Simulation summary

When the Vac_Si defect in Be2GeSiP4 [I-4, tetragonal] is calculated with HSE06, the (+2/+1) CTL above the VBM is 0.17 eV, the (+2/+1) CTL below the CBM is 1.41 eV, the (+1/0) CTL above the VBM is 0.52 eV and the (+1/0) CTL below the CBM is 1.06 eV.
When the H_i defect in scheelite LuVO4 is calculated with DD-RSH-CAM, the (+1/0) CTL above the VBM is 2.47 eV and the (+1/0) CTL below the CBM is 2.89 eV.
We ran PBE0 on the Si_Hf defect in monoclinic HfO2 and found that its (+1/0) CTL above the VBM is 1.07 eV and its (0/-1) CTL above the VBM is 5.10 eV.
We ran HSE06 on Se on As's site in Ba3As14 [P21/c] (site 4e at 0.39 0.56 0.82) and found that its (+1/0) CTL above the VBM is 1.15 eV, its (+1/0) CTL below the CBM is 0.61 eV, its (0/-1) CTL above the VBM is 1.39 eV and its (0/-1) CTL below the CBM is 0.37 eV.
We ran r2SCAN with HSE06 band edges on the Si_Sb defect in BiSnSbO6 [P-31c, trigonal] (remark: further charges may be stable) and found that its (0/-1) CTL above the VBM is 0.60 eV and its (0/-1) CTL below the CBM is 2.85 eV.
We ran r2SCAN with HSE06 band edges on the Co_Zr defect in pyrochlore-type La2Zr2O7 (remark: further charges may be stable) and found that its (+3/+2) CTL above the VBM is 0.87 eV, its (+3/+2) CTL below the CBM is 4.73 eV, its (+2/+1) CTL above the VBM is 0.92 eV, its (+2/+1) CTL below the CBM is 4.68 eV, its (+1/0) CTL above the VBM is 1.42 eV and its (+1/0) CTL below the CBM is 4.19 eV.
When the O_i defect in russellite Bi2WO6 is calculated with r2SCAN with HSE06 band edges, the (+2/+1) CTL above the VBM is 0.78 eV, the (+2/+1) CTL below the CBM is 2.58 eV, the (+1/0) CTL above the VBM is 1.17 eV, the (+1/0) CTL below the CBM is 2.19 eV, the (0/-2) CTL above the VBM is 1.68 eV and the (0/-2) CTL below the CBM is 1.67 eV.
When the N_i defect in 3R beta-CuSCN [R3m, rhombohedral] is calculated with r2SCAN with HSE06 band edges, the (+1/0) CTL above the VBM is 0.22 eV, the (+1/0) CTL below the CBM is 3.20 eV, the (-1/-2) CTL above the VBM is 1.80 eV and the (-1/-2) CTL below the CBM is 1.62 eV.
We ran HSE06 on the In_Ta defect in B-Ta2O5 [C2/c, monoclinic] (remark: further charges may be stable) and found that its (0/-1) CTL above the VBM is 0.87 eV, its (0/-1) CTL below the CBM is 3.83 eV, its (-1/-2) CTL above the VBM is 1.27 eV and its (-1/-2) CTL below the CBM is 3.43 eV.
When O vacancy in Si2N2O [Cmc21] is calculated with PBE0, the (+2/0) CTL above the VBM is 1.72 eV, the (0/-1) CTL above the VBM is 6.15 eV and the (-1/-2) CTL above the VBM is 6.66 eV.
We ran DD-RSH-CAM on the H_i defect in Bi2Se2S [R3m, rhombohedral] and found that its (+1/0) CTL above the VBM is 1.03 eV and its (+1/0) CTL below the CBM is 0.00 eV.
We ran HSE06 on the Vac_In defect in CaIn2S4 [Cccm, orthorhombic] and found that its (-1/-3) CTL above the VBM is 1.72 eV and its (-1/-3) CTL below the CBM is 1.39 eV.
When Cl on O's site in AlWO4 [C2/m] (site 4i at 0.1 0 0.8) is calculated with DD-RSH-CAM (remark: further charges may be stable), the (+1/0) CTL above the VBM is 2.07 eV and the (+1/0) CTL below the CBM is 0.90 eV.
When the Vac_O defect in tetragonal SnO is calculated with HSE06, the (+2/0) CTL above the VBM is 0.28 eV and the (+2/0) CTL below the CBM is 0.34 eV.
We ran HSE06 on W on Ta's site in CsTaB2O6 [Pmn21] and found that its (+1/0) CTL above the VBM is 3.77 eV, its (+1/0) CTL below the CBM is 1.16 eV, its (0/-1) CTL above the VBM is 4.10 eV and its (0/-1) CTL below the CBM is 0.83 eV.
When the Vac_La defect in hexagonal La2O3 is calculated with r2SCAN (remark: the host may rearrange around v_La(-1)), the (-1/-3) CTL above the VBM is 0.71 eV.